Calculated properties

## (013) Sr5Rh14B10 surface in #69
r²SCAN results
surface energy per unit area: 1.68 J/m²

## (0001) Mn3CoSi4 surface in #146
r²SCAN results
surface energy per unit area: 1.98 J/m²

## FeO(OH) (iron oxyhydroxide) in #160, (11-20) surface plane
r2SCAN+rVV10 results
surface energy per unit area: 1.23 J/m²
experiment: FeO(OH) (lepidocrocite (γ), Cmcm): mean surface energy 0.62 J/m² (surface enthalpy, unhydrated surface)

## cubic Sr2Si in Fm-3m, (110) surface
r²SCAN results
surface energy per unit area: 0.59 J/m²

## rutile MoO2 in P42/mnm, (101) surface, 10.4 Å film
r²SCAN results
surface energy per unit area: 1.46 J/m²

## (311) NaLaPb2 surface in #123
r²SCAN results
surface energy per unit area: 0.57 J/m²

## (010) BiNiTe surface in #31, non-spin-polarized
GGA-PBEsol results
surface energy per unit area: 0.43 J/m²

## (100) CoNi surface in #51
r²SCAN results
surface energy per unit area: 2.31 J/m²

## (111) Bi5Fe2O12 surface in #12
r²SCAN results
surface energy per unit area: 0.42 J/m²

## (101) Mg2TaPt3 surface in #123, slab thickness = 11.1 Å
DFT-LDA results
remark: doubtful: it includes the strain energy of another functional's geometry
surface energy per unit area: 2.22 J/m²

## (010) FeSeS surface in #14, slab thickness = 5.5 Å
PBEsol+U results
remark: doubtful: it includes the strain energy of another functional's geometry
surface energy per unit area: 1.12 J/m²

## (10-10) CuBiS2 surface in #166, slab thickness = 10.8 Å
GGA-PBEsol results
surface energy per unit area: 0.41 J/m²